DFT results

compound; space group; case; theory; remark; result
V3InSb5; P6/mmm; -; DFT-r2SCAN; -; Curie Weiss temperature -521 K
ZrCo4Ga; F-43m; -; r2SCAN + SOC; -; "orbital moments (spins along a, Zr) -0.014 μB; orbital moments (spins along a, Co) 0.082 μB"
BeMg3Se4; I-42m; -; DFT-r2SCAN; -; calculated band gap 3.45 eV
CaBiO3; P2_1/c; Bi vacancy, 2a site at x = 0, y = 0, z = 0, in equilibrium with the competing phases the host would decompose into; r2SCAN with HSE06 band edges; "further charges may be stable; The perfect crystal gains by a distortion that a defect or a carrier set off in another calculation, so it is probably unstable at 0 K, and these numbers are for the undistorted form"; "formation energy with Fermi level at valence band top (charge +3) -0.62 eV; formation energy with Fermi level at valence band top (charge +1) 0.53 eV; formation energy with Fermi level at valence band top (charge -1) 1.93 eV"
AlVO3; R-3; -; DFT-r2SCAN; -; energy of formation -2.95 eV per atom
K3MnCrO8; R3m; -; DFT-HSE06; -; "electronic permittivity 2.81; refractive index 1.68; birefringence 0.044; reflectance below the gap 0.064; electronic polarisability 18.2 Å³ per formula unit"
CaSn4; I4/mmm; -; DFT-PBEsol; -; lowest optical phonon at the zone centre (negative if imaginary) 36.49 cm⁻¹
TiRh4Zn3; I4/mmm; -; DFT-r2SCAN; -; "wavelength (dip in reflectance) 690 nm; reflectance (dip in reflectance) 53 %"
amorphous B24.4Na7.6Si7.6Zn2.5O58; -; -; r2SCAN+rVV10; a learned potential made the glass; "harmonic heat capacity (500 K) 1.08 J/(g K); harmonic heat capacity (600 K) 1.16 J/(g K)"
TiNbPdAl; P4mm; -; DFT-r2SCAN; -; "quadrupole coupling size (Nb) 12.5 MHz; highest NQR line (Nb) 2.07 MHz; field gradient Vzz (Pd) 2.99 ×10²¹ V/m²; field gradient's asymmetry (Pd) 0.50; quadrupole coupling size (Pd) 47.8 MHz; highest NQR line (Pd) 13.7 MHz"
Al3P2As; I-4m2; P = 2 GPa; PET-MAD-S 1.6 (machine-learned potential); -; "mean lattice thermal conductivity at 300 K 59.54 W/(m K); lattice thermal conductivity across the c axis at 300 K 66.83 W/(m K); mean lattice thermal conductivity at 300 K with a single isotope of each element 59.54 W/(m K)"
CsKRhCl6; P312; -; r2SCAN+rVV10; -; "electron density of states mass 9.6 m_e; effective density of conduction states at 300 K 7.5e+20 per cm³; distance to the next conduction band of its spin 1.84 eV; hole mass 25 m_e; hole density of states mass 14 m_e; effective density of valence states at 300 K 1.3e+21 per cm³"